Simulation summary

When Na3AsSe4 (space group I-43m) is calculated with r2SCAN+rVV10, the shortest As–Se distance is 2.34 Å and the shortest Na–Se distance is 2.99 Å.
When Amm2 BaTiO3(100) on P42/nmc ZrO2(001) is calculated with r2SCAN+rVV10, the W_sep is 1.55 J/m2, the d_min (film–substrate) is 1.92 Å and the interfacial dipole is -0.48 eV.
We ran DFT (r2SCAN) on Sr4Sn5Ge2 (space group P2/m) and found that its electric field gradient (EFG) V_zz at germanium nuclei is -8.40 ×10²¹ V/m², its η of the EFG at Ge is 0.12, its Ge quadrupolar coupling constant C_Q (absolute value) is 39.8 MHz and its position of the highest-frequency peak in the germanium NQR spectrum is 6.63 MHz.
When Sr3Si2As4 (space group C2/c) is calculated with r2SCAN+rVV10, the formation enthalpy is -1.0 eV atom⁻¹.